Q: What does r²SCAN+rVV10 give for Ba₄NaP₃O (space group I4/mcm)?
A: The volume of the conventional unit cell is 1007 Å³, the number of formula units Z is 4 and the volume per atom is 27.98 Å³.

Q: What does MACE-MPA-0 (machine-learned potential) give for MoCo₂B₄ (molybdenum cobalt boride) (space group Immm)?
A: The volume of the conventional unit cell is 114.6 Å³ and the number of formula units Z is 2.

Task: estimate the PET-MAD-S 1.6 (machine-learned potential) result for BeZnTe₂ (beryllium zinc telluride) (space group Cm).
Answer: volume of the conventional unit cell 204.8 Å³ and number of atoms in the cell 8

Task: estimate the r²SCAN result for LiRhO₃ (lithium rhodium oxide) (space group R3c).
Answer: volume of the conventional unit cell (hexagonal axes) 287.1 Å³ and number of formula units Z 6

Q: What does GFN1-xTB (tight binding) give for PtSe (platinum selenide) (space group P4₂/m)?
A: The volume of the conventional unit cell (16 atoms) is 317.0 Å³ and the volume per atom is 19.81 Å³.

Q: What does HSE06 give for zincblende ScN?
A: The volume of the conventional unit cell is 115.8 Å³ and the number of formula units Z is 4.

Q: What does PET-OMAD-S+D3(BJ) (machine-learned potential) give for HfZr₂SnS₈ (hafnium zirconium tin sulfide) (space group C2/m)?
A: The volume of the conventional unit cell (24 atoms) is 513.3 Å³.

Task: estimate the vdW-DF result for NaK₂I₃ (sodium potassium iodide) (space group P3̄m1).
Answer: volume of the conventional unit cell 258.1 Å³ and number of atoms in the cell 6

Task: estimate the r²SCAN result for Pd3Pt4 (space group Immm).
Answer: volume of the conventional unit cell 212.0 Å³ and number of atoms in the cell 14

Task: estimate the r²SCAN result for Sm2As4O9 (space group P-1).
Answer: volume of the conventional unit cell 462.6 Å³ and number of formula units Z 2

Q: What does r²SCAN give for YOsIr intermetallic (space group Imma)?
A: The volume of the conventional unit cell is 214.8 Å³ and the number of atoms in the cell is 12.

Q: What does r²SCAN give for FeNi₅Rh₂ intermetallic (space group I4/mmm)?
A: The volume of the conventional unit cell is 187.5 Å³ and the number of atoms in the cell is 16.

Task: estimate the BEEF-vdW result for GeAs₂Te₄ (space group C2/m).
Answer: volume of the conventional unit cell 414.0 Å³, number of formula units Z 2 and volume per atom 29.57 Å³

Task: estimate the PBEsol result for Pd₅Cu intermetallic (space group Cmmm).
Answer: volume of the conventional unit cell (Z = 2) 168.6 Å³ and volume per atom 14.05 Å³

Q: What does PET-OMat-S (machine-learned potential) give for ScB₁₂ (scandium boride) (space group Fm3̄m)?
A: The volume of the conventional unit cell is 406.1 Å³, the number of atoms in the cell is 52 and the volume per atom is 7.810 Å³.

Q: What does PET-MAD-S 1.6+D3(BJ) (machine-learned potential) give for GaRb₆BAs₄ (space group C2)?
A: The volume of the conventional unit cell (24 atoms) is 883.2 Å³.